First-principles data

## tetragonal ordered PbHf0.5Ti0.5O3 (P4/mmm)
r2SCAN+rVV10 results
unit cell volume (10 atoms): 130.8 Å³
volume per atom: 13.08 Å³